According to r2SCAN, monoclinic Ba3Pt2Sn4 (space group C2/m) has a states at the Fermi level per eV per atom of its element (Ba 5d) of 0.54, a states at the Fermi level per eV per atom of its element (Pt 5d) of 0.30, a states at the Fermi level per eV per atom of its element (Sn 5s) of 0.048 and a states at the Fermi level per eV per atom of its element (Sn 5p) of 0.56.
According to r2SCAN, tetragonal Sc2CrRu5B2 (space group P4/mbm) has a states at the Fermi level per eV per atom of its element (Sc 3d) of 0.30, a states at the Fermi level per eV per atom of its element (Cr 3d) of 0.64, a states at the Fermi level per eV per atom of its element (Ru 4d) of 0.77 and a states at the Fermi level per eV per atom of its element (B 2p) of 0.19.
At the r2SCAN level, rhombohedral Ca2MgPd3 (space group R-3m) shows a states at the Fermi level per eV per atom of its element (Ca 3d) of 0.24 and a states at the Fermi level per eV per atom of its element (Pd 4d) of 0.10.
According to r2SCAN, tetragonal SrZn2Ge2 (space group I4/mmm) has a states at the Fermi level per eV per atom of its element (Sr 4d) of 0.26, a states at the Fermi level per eV per atom of its element (Zn 3d) of 0.013, a states at the Fermi level per eV per atom of its element (Ge 4s) of 0.060 and a states at the Fermi level per eV per atom of its element (Ge 4p) of 0.46.
At the r2SCAN level, tetragonal Pd7SnP2 (space group I4/mmm) shows a states at the Fermi level per eV per atom of its element (Pd 4d) of 0.38, a states at the Fermi level per eV per atom of its element (Sn 5s) of 0.071, a states at the Fermi level per eV per atom of its element (Sn 5p) of 0.43 and a states at the Fermi level per eV per atom of its element (P 3p) of 0.52.
According to r2SCAN, monoclinic SrPdGe (space group P21/c) has a states at the Fermi level per eV per atom of its element (Sr 4d) of 0.20, a states at the Fermi level per eV per atom of its element (Pd 4d) of 0.14, a states at the Fermi level per eV per atom of its element (Ge 4s) of 0.026 and a states at the Fermi level per eV per atom of its element (Ge 4p) of 0.31.
At the r2SCAN+rVV10 level, monoclinic Tl2Mn3Te6 (space group C2/m) shows a states at the Fermi level per eV per atom of its element (Tl 6s) of 0.098, a states at the Fermi level per eV per atom of its element (Tl 6p) of 0.15, a states at the Fermi level per eV per atom of its element (Mn 3d) of 0.21, a states at the Fermi level per eV per atom of its element (Te 5s) of 0.015 and a states at the Fermi level per eV per atom of its element (Te 5p) of 0.50.
According to r2SCAN, tetragonal ZrTiN2 (space group I41/amd) has a states at the Fermi level per eV per atom of its element (Zr 4d) of 0.41, a states at the Fermi level per eV per atom of its element (Ti 3d) of 0.95 and a states at the Fermi level per eV per atom of its element (N 2p) of 0.11.
At the r2SCAN level, tetragonal TiTa2Sb (space group P42/mmc) shows a states at the Fermi level per eV per atom of its element (Ti 3d) of 1.40, a states at the Fermi level per eV per atom of its element (Ta 5d) of 1.10, a states at the Fermi level per eV per atom of its element (Sb 5s) of 0.018 and a states at the Fermi level per eV per atom of its element (Sb 5p) of 0.11.
At the r2SCAN level, orthorhombic TaNbGe (space group Pnma) shows a states at the Fermi level per eV per atom of its element (Ta 5d) of 0.33, a states at the Fermi level per eV per atom of its element (Nb 4d) of 0.56, a states at the Fermi level per eV per atom of its element (Ge 4s) of 0.006 and a states at the Fermi level per eV per atom of its element (Ge 4p) of 0.066.
At the r2SCAN level, tetragonal Zr2V2Rh (space group I4/mmm) shows a states at the Fermi level per eV per atom of its element (Zr 4d) of 0.55, a states at the Fermi level per eV per atom of its element (V 3d) of 0.90 and a states at the Fermi level per eV per atom of its element (Rh 4d) of 0.39.
According to r2SCAN, monoclinic Sc2Nb4Al3C3 (space group C2/c) has a states at the Fermi level per eV per atom of its element (Sc 3d) of 0.79, a states at the Fermi level per eV per atom of its element (Nb 4d) of 0.83, a states at the Fermi level per eV per atom of its element (Al 3p) of 0.22 and a states at the Fermi level per eV per atom of its element (C 2p) of 0.11.
At the r2SCAN level, monoclinic ZrCuZn11 (space group C2/m) shows a states at the Fermi level per eV per atom of its element (Zr 4d) of 0.76, a states at the Fermi level per eV per atom of its element (Cu 3d) of 0.046 and a states at the Fermi level per eV per atom of its element (Zn 3d) of 0.005.
According to r2SCAN, Pd5Te6 (space group C2/m) has a states at the Fermi level per eV per atom of its element (Pd 4d) of 0.39, a states at the Fermi level per eV per atom of its element (Te 5s) of 0.037 and a states at the Fermi level per eV per atom of its element (Te 5p) of 0.71.
According to r2SCAN, monoclinic Li3AgHg (space group C2/c) has a states at the Fermi level per eV per atom of its element (Ag 4d) of 0.027 and a states at the Fermi level per eV per atom of its element (Hg 5d) of 0.010.
According to r2SCAN+rVV10, monoclinic Cs3YTh2S6 (space group C2/m) has a states at the Fermi level per eV per atom of its element (Y 4d) of 1.08, a states at the Fermi level per eV per atom of its element (Th 6d) of 1.32, a states at the Fermi level per eV per atom of its element (Th 5f) of 0.41 and a states at the Fermi level per eV per atom of its element (S 3p) of 0.090.